Calculated properties

Ni2BaSi2(111) surface (Cmcm), outermost layer Si, subsurface Ni by r2SCAN → outer atoms move out from slab middle (Si) -0.06 Å